Computed values

RbAg2PSe4 (I-42m)
functional: r2SCAN+rVV10
energy above hull: 14 meV/atom
cohesive energy: 3.15 eV/atom
density: 5.17 g/cm³

a-Sc0.7Nb0.3O1.8 on GaN
functional: r2SCAN with hybrid band edges
remark: a learned potential made the glass; this method failed a lab check: barrier for electrons
electron barrier: 1.22 eV